Simulation summary

## fluorite-type LuH2 (Fm-3m)
r2SCANh results
volume of the conventional unit cell: 125.0 Å³
number of formula units Z: 4

## BaPtBiO6 (P312)
PBEsol results
unit-cell volume: 146.2 Å³
number of atoms in the cell: 9